Calculated properties

DFT (r2SCAN) run on IrSiY (P2_13, no. 198) finished: V/N = 20 A^3/atom
DFT (r2SCAN) run on 4H-SiC (P63mc), O on C's site next to Si on C's site finished: pairing energy (O_C^•• + Si_C^× ⇌ (O_C-Si_C)^••, energy released on pairing) = 0.11 eV, pairing energy (O_C^× + Si_C^× ⇌ (O_C-Si_C)^×, energy released on pairing) = 1.39 eV